First-principles data

defect chalcopyrite CdAl2S4 (space group I-4, no. 82) was studied in r2SCAN, quasi-harmonic to first order, at constant pressure, where its Cp(300 K) from r2SCAN equals 150.5 J/(mol K).
TmRh3B2 (space group P6/mmm, no. 191) was studied in r2SCAN, quasi-harmonic to first order, at constant pressure, with the electrons' part, if any, where its Cp(300 K) from r2SCAN equals 134.4 J/(mol K).